With r2SCAN+U, we obtain for thortveitite-type Mn2P2O7 a ΔE to next VB (same spin) of 0.00 eV.